Simulation summary

Compound, Space group, System, Method, Result
orthorhombic Bi3GaS6, #36, 300 K, r²SCAN+rVV10, "κ_L,a 0.64 W/(m·K); lattice thermal conductivity κ_l in the b direction 0.50 W/(m·K); c-axis lattice thermal conductivity 0.75 W/(m·K)"
monoclinic LiUO2(BO3), #14, 300 K, r²SCAN, lattice thermal conductivity κ_L 3.2 W/(m·K); phonon thermal conductivity of the isotopically pure crystal 3.2 W/(m·K); κ_L at 100 nm grain size 2.3 W/(m·K); phononic thermal diffusivity 1.4 mm²/s; C_V per unit volume 2.27 MJ/(m³ K); anharmonic phonon line width in % of frequency (heat-capacity-weighted average) 2.6